Calculated properties

At the DFT-r2SCAN level, Pd2AgH2 [P-3m1] shows a calculated band gap of 0.0 eV.